r2SCAN run on SrTiRuP2 in I-4m2, No. 119 finished: shear modulus G = 29.5 GPa, Young's modulus (Y) = 79.7 GPa, Poisson's ratio = 0.35, D_calc = 5.17 g cm⁻³, bulk modulus = 86.0 GPa, A^U = 0.53
r2SCAN run on Sr2Mg2In3 in Cmcm, No. 63 finished: shear modulus G = 20.8 GPa, Young's modulus (Y) = 52.5 GPa, Poisson's ratio = 0.26, D_calc = 4.49 g cm⁻³, bulk modulus = 36.1 GPa, A^U = 0.62
r²SCAN+rVV10 run on Nb2WSeS5 in Cm, No. 8 finished: shear modulus G = 33.5 GPa, Young's modulus (Y) = 83.1 GPa, Poisson's ratio = 0.24, D_calc = 5.77 g cm⁻³, bulk modulus = 39.6 GPa, A^U = 5.9
PBEsol run on Mg14Ti7O12N9 in P-3m1, No. 164 finished: shear modulus G = 149 GPa, Young's modulus (Y) = 356 GPa
r²SCAN+U run on CaBiFe2O6 in R3, No. 146 finished: shear modulus G = 65.4 GPa, Young's modulus (Y) = 170 GPa, Poisson's ratio = 0.30, D_calc = 6.34 g cm⁻³, bulk modulus = 136 GPa, A^U = 0.30
r²SCAN+rVV10 run on C12H32Cl2CuN4O8 in P-1, No. 2 finished: shear modulus G = 4.4 GPa, Young's modulus (Y) = 11.8 GPa, Poisson's ratio = 0.35, D_calc = 1.64 g cm⁻³, bulk modulus = 12.7 GPa, A^U = 2.4
r²SCAN+rVV10 run on AuGa5Te8 in C2, No. 5 finished: shear modulus G = 20.8 GPa, Young's modulus (Y) = 52.7 GPa, Poisson's ratio = 0.26, D_calc = 6.10 g cm⁻³, bulk modulus = 37.3 GPa, A^U = 0.68
r2SCAN run on NiAs-type VP in P63/mmc finished: shear modulus G = 110 GPa, Young's modulus (Y) = 255 GPa
r2SCAN run on TaSn2 in Fddd finished: shear modulus G = 53.0 GPa, Young's modulus (Y) = 137 GPa, Poisson's ratio = 0.30, D_calc = 10.4 g cm⁻³, bulk modulus = 111 GPa, A^U = 0.28
r2SCAN run on La2Pd3Pb5 in Cmc21, No. 36 finished: shear modulus G = 24 GPa, Young's modulus (Y) = 65 GPa
r²SCAN+rVV10 run on Mg2Ni3Sn2 in R3m finished: shear modulus G = 49 GPa, Young's modulus (Y) = 129 GPa
r2SCAN run on BaZnGa6 in P4/mmm, No. 123 finished: shear modulus G = 33.0 GPa, Young's modulus (Y) = 83.2 GPa, Poisson's ratio = 0.26, D_calc = 6.26 g cm⁻³, bulk modulus = 57.7 GPa, A^U = 0.33
r2SCAN run on MgZnS2 in P3m1 finished: shear modulus G = 25.8 GPa, Young's modulus (Y) = 68.6 GPa, Poisson's ratio = 0.33, D_calc = 3.02 g cm⁻³, bulk modulus = 67.5 GPa, A^U = 0.20
r2SCAN run on Ag2PdO2 in C2/m finished: shear modulus G = 22.0 GPa, Young's modulus (Y) = 61.7 GPa, Poisson's ratio = 0.40, D_calc = 8.68 g cm⁻³, bulk modulus = 93.4 GPa, A^U = 5.9
r2SCAN run on Ca2N2F in C2/c, No. 15 finished: shear modulus G = 37.9 GPa, Young's modulus (Y) = 96.7 GPa, Poisson's ratio = 0.28, D_calc = 2.86 g cm⁻³, bulk modulus = 70.8 GPa, A^U = 0.30
r²SCAN+U run on HfVO4 in C2/m, No. 12 finished: shear modulus G = 53.1 GPa, Young's modulus (Y) = 143 GPa, Poisson's ratio = 0.34, D_calc = 6.25 g cm⁻³, bulk modulus = 147 GPa, A^U = 1.4
r2SCAN run on Zr2Pt9Zn in P4/mmm, No. 123 finished: shear modulus G = 95.3 GPa, Young's modulus (Y) = 252 GPa, Poisson's ratio = 0.32, D_calc = 17.6 g cm⁻³, bulk modulus = 237 GPa, A^U = 0.28
r2SCAN run on ScPd2 in Pnma finished: shear modulus G = 47.2 GPa, Young's modulus (Y) = 127 GPa, Poisson's ratio = 0.35, D_calc = 8.72 g cm⁻³, bulk modulus = 142 GPa, A^U = 0.68
r²SCAN+rVV10 run on SrGa2Se4 in Cccm finished: shear modulus G = 22 GPa, Young's modulus (Y) = 56 GPa
r2SCAN run on La3Rh2Si4 in C2/m, No. 12 finished: shear modulus G = 41.6 GPa, Young's modulus (Y) = 109 GPa, Poisson's ratio = 0.31, D_calc = 6.19 g cm⁻³, bulk modulus = 94.3 GPa, A^U = 0.35
r2SCAN run on TiPd4Zn3 in P21/m, No. 11 finished: shear modulus G = 57 GPa, Young's modulus (Y) = 152 GPa
r²SCAN+rVV10 run on indium(III) bromide in C2/m, No. 12 finished: shear modulus G = 9.1 GPa, Young's modulus (Y) = 22.9 GPa, Poisson's ratio = 0.26, D_calc = 4.76 g cm⁻³, bulk modulus = 15.1 GPa, A^U = 1.2; vs measured: density 4.74 g/cm³ (monoclinic)
r2SCAN run on Sr2YPdO6 in P21/c finished: shear modulus G = 60.0 GPa, Young's modulus (Y) = 158 GPa, Poisson's ratio = 0.32, D_calc = 5.66 g cm⁻³, bulk modulus = 143 GPa, A^U = 0.27
r2SCAN run on GeWO4 in P21/c finished: shear modulus G = 38 GPa, Young's modulus (Y) = 97 GPa